formula	space group	theory	result
tetragonal HfTaC$_{2}$	P4/mmm	MACE-MPA-0 (machine-learned potential)	cell volume 47.16 Å³; number of atoms in the cell 4
tetragonal AuGaTe$_{2}$	I$\bar{4}$2d	r2SCAN	cell volume (Z = 4) 480.6 Å³
WMo2IrO8	P2/m	PBEsol	cell volume 130.1 Å³; number of atoms in the cell 12; volume per atom 10.84 Å³
tetragonal tellurium	I4/mmm	PBE	cell volume (6 atoms) 195.2 Å³
rhombohedral In$_{3}$GaO$_{6}$	R3	r2SCAN	cell volume (hexagonal axes) 356.7 Å³; number of formula units Z 3; volume per atom 11.89 Å³
rhombohedral Cu$_{2}$PBr	R3m	PBEsol	cell volume (hexagonal axes) 231.9 Å³; number of formula units Z 3; volume per atom 19.33 Å³
hexagonal Ta$_{3}$Ru$_{3}$Ge$_{2}$Si	P$\bar{6}$	MACE-MPA-0 (machine-learned potential)	cell volume (9 atoms) 138.9 Å³
Nb2AlB3	P6/mmm	LDA	cell volume 126.8 Å³; number of atoms in the cell 12; volume per atom 10.57 Å³
CsLi2Sb	R-3m	r2SCAN	cell volume (hexagonal axes, 12 atoms) 390.4 Å³; volume per atom 32.53 Å³
rhombohedral InGa$_{6}$Sb$_{7}$	R3m	PET-OMAD-S (machine-learned potential)	cell volume (hexagonal axes, 42 atoms) 1233 Å³
Rh3PdBe3	I4mm	r2SCAN	cell volume (Z = 2) 156.7 Å³; volume per atom 11.19 Å³
orthorhombic Y$_{2}$Ir$_{2}$Ag	Immm	r2SCAN	cell volume (Z = 2) 207.4 Å³
cubic Ti$_{3}$GaN	Pm$\bar{3}$m	HISS	cell volume (5 atoms) 66.91 Å³
cubic rubidium silver bismuth chloride	Fm$\bar{3}$m	r2SCAN+rVV10	cell volume (40 atoms) 1210 Å³
tetragonal VRu$_{2}$Zn	P4/mmm	r2SCAN+SOC	cell volume (4 atoms) 53.19 Å³
double perovskite MgLa$_{2}$IrO$_{6}$	-	PBEsol	cell volume (20 atoms) 244.4 Å³; volume per atom 12.22 Å³
orthorhombic Mg$_{2}$Rh$_{3}$Si	Cmmm	r2SCAN	cell volume 330.5 Å³; number of atoms in the cell 24
TaWMoC3	R3	r2SCAN+SOC	cell volume (hexagonal axes) 192.9 Å³; number of formula units Z 3
orthorhombic V$_{2}$FeGa	Ama2	r2SCAN	cell volume (16 atoms) 198.0 Å³
cubic Cr$_{3}$Te$_{4}$	I$\bar{4}$3m	r2SCAN	cell volume (56 atoms) 1436 Å³
tetragonal WCo$_{4}$	I4/m	PET-OMat-S (machine-learned potential)	cell volume (10 atoms) 115.5 Å³
Co3Ni2Pt4	C2/m	r2SCAN	cell volume 234.0 Å³; number of atoms in the cell 18; volume per atom 13.00 Å³
Si5Ge4Sn	R3m	PBE	cell volume (hexagonal axes, 30 atoms) 692.0 Å³
CaPtGa	Pnma	r2SCAN	cell volume (Z = 4) 237.6 Å³
rhombohedral CuLi$_{2}$InF$_{6}$	R3	r2SCAN	cell volume (hexagonal axes, 30 atoms) 332.9 Å³
NiAs-type SnCu	-	PBE	cell volume 77.50 Å³; number of formula units Z 2
monoclinic Sr$_{2}$P$_{2}$O$_{2}$Se$_{3}$	C2/m	MACE-MPA-0 (machine-learned potential)	cell volume (Z = 2) 402.8 Å³
rhombohedral ZnSnS$_{3}$	R$\bar{3}$	PET-MAD-S 1.6+D3(BJ) (machine-learned potential)	cell volume (hexagonal axes) 635.1 Å³; number of atoms in the cell 30; volume per atom 21.17 Å³
orthorhombic Mn$_{2}$B$_{2}$Si	Cmmm	PBEsol	cell volume 83.39 Å³; number of formula units Z 2
CoAg	Pm-3m	PBE	cell volume 28.95 Å³; number of formula units Z 1
triclinic ScTa$_{6}$Ge	P$\bar{1}$	r2SCAN	cell volume 592.0 Å³; number of formula units Z 4
orthorhombic In$_{3}$AsTeSe$_{2}$	Pmm2	PBE	cell volume (Z = 1) 229.0 Å³; volume per atom 32.71 Å³